First-principles data

[DFT (r2SCAN)] intermetallic Au4InSn5 (No. 71): interband ε2 (3 eV) = 9.7, interband ε2 (5 eV) = 3.9
[r2SCAN+rVV10] thallium rhenium chloride Tl6ReCl12 (No. 148): resistivity times mean free path along worst axis = 154 ×10⁻¹⁶ Ω m², spin polarisation of current = 100 %
[DFT (r2SCAN)] Ca6In2NF (No. 225): volume = 24.1 Å³ per atom
[HSE06+D3(BJ)] C6H16ClN (No. 159), at 0.5 GPa: calculated band gap = 7.28 eV
[DFT (r2SCAN)] SrMoO4 (C2/m): mean Bader basin volume (Sr) = 18.1 Å³, mean Bader basin volume (Mo) = 11.5 Å³, mean Bader basin volume (O) = 20.3 Å³
[DFT (LDA)] Cs3RbIr2Cl2Br10 (Pmm2): density of states within about 0.4 eV of the Fermi level = 0.878 states/eV per atom
[DFT (r2SCAN)] Ba7Nb(BO3)6 (R-3): rms displacement along one axis at 298 K (Ba) = 0.101 Å, rms displacement along one axis at 298 K (Nb) = 0.074 Å, rms displacement along one axis at 298 K (B) = 0.090 Å, rms displacement along one axis at 298 K (O) = 0.111 Å
[r2SCAN+rVV10] C16H24MnN6O10S4 (No. 2): energy above hull = 200 meV/atom, cohesive energy = 4.58 eV/atom, density = 1.79 g/cm³
[DFT (r2SCAN)] CsP3O8 (No. 147): energy above hull = 10 meV/atom, cohesive energy = 5.05 eV/atom, density = 3.53 g/cm³
[r2SCAN shifted to the HSE06 gap] YP7 (P21/c): refractive index at long wavelengths = 3.67, electronic permittivity = 13.5, refractive index at 589 nm = 4.45, birefringence at long wavelengths = 0.132, birefringence at 589 nm = 0.481, onset of direct absorption at 1 per μm = 1.50 eV
[r2SCAN+U] KV4O10 (Cmcm): elastic constant (C44) = 14.4 GPa, elastic constant (C55) = 23.8 GPa, elastic constant (C66) = 53.1 GPa
[DFT (PBEsol)] SnPbCd2SeTe3 (No. 6): volume = 33.0 Å³ per atom
[PET-OMAD-S (machine-learned potential)] Cd4ZnSTeSe3 (No. 5), +2.4% strain applied along the [010] axis: volume = 27.4 Å³ per atom
[r2SCAN+rVV10] mercury cadmium telluride HgCdTe2 (No. 8): elastic constant (C46) = -0.4 GPa
[hybrid DFT (HSE06)] Li2CrO4 (dilithium chromate) (No. 148): calculated band gap = 4.40 eV
[DFT (r2SCAN)] Hf2NbPt (P4/mmm): elastic constant (C11) = 209 GPa, elastic constant (C12) = 175 GPa, elastic constant (C13) = 122 GPa, elastic constant (C33) = 223 GPa, elastic constant (C44) = 74.2 GPa, elastic constant (C66) = 75.2 GPa
[r2SCAN+rVV10 with HSE06 band edges] CdGaSbSe (No. 160), substitutional carbon on the antimony site, in the growth limit that most favours this defect: formation energy with Fermi level in mid gap = 2.36 eV
[hybrid DFT (HSE06)] KCa2BiCl8 (P2/m): calculated least direct gap = 4.60 eV, calculated band gap with spin-orbit coupling = 3.66 eV, calculated least direct gap with spin-orbit coupling = 3.68 eV
[DFT (r2SCAN)] magnesium zinc selenide MgZnSe2 (No. 31): lowest optical phonon at the zone centre (negative if imaginary) = 51.03 cm⁻¹
[r2SCAN with HSE06 band edges] ilmenite-type magnesium titanium trioxide, substitutional nickel on the magnesium site (remark: further charges may be stable): zero phonon line (electron capture at charge +1) = 3.66 eV, relaxation energy (electron capture at charge +1) = 0.93 eV, mean phonon energy (electron capture at charge +1) = 73 meV, lower bound on the Huang Rhys factor (electron capture at charge +1) = 12.7, classical barrier to nonradiative capture (electron capture at charge +1) = 2.00 eV, emission peak if radiative (electron capture at charge +1) = 2.73 eV
[DFT (r2SCAN)] double perovskite Ba2CaTeO6: rms displacement along one axis at 0 K (Ba) = 0.037 Å, rms displacement along one axis at 0 K (Ca) = 0.042 Å, rms displacement along one axis at 0 K (Te) = 0.027 Å, rms displacement along one axis at 0 K (O) = 0.063 Å
[DFT (r2SCAN)] barium palladium bismuth arsenide BaPd2BiAs (No. 11): bulk modulus = 71 GPa
[DFT (r2SCAN)] HfAg (Pmma): density of states within about 0.2 eV of the Fermi level = 0.909 states/eV per atom, mean Fermi velocity = 3.697 10⁵ m/s
[r2SCAN+rVV10] magnesium thallium antimonide MgTlSb (No. 62): gap slope with pressure = -53.6 meV/GPa, calculated gap slope with log volume = 2.00 eV, calculated least direct gap slope with log volume = 1.12 eV, hydrostatic bulk modulus = 37.3 GPa